According to HISS, tetragonal AgIrTi₄ [P4/mmm] has a cell volume V of 97.00 Å³ and a number of atoms in the cell of 6.

According to PBEsol, GaBO2Se [Ima2] has a cell volume V (20 atoms) of 286.9 Å³.

According to r2SCAN, monoclinic Au₄Pd₃Sc₂ [C2/m] has a cell volume V of 303.7 Å³ and a number of atoms in the cell of 18.

According to PBEsol, tetragonal CrMo₂Ti [P4/mmm] has a cell volume V of 57.01 Å³ and a number of atoms in the cell of 4.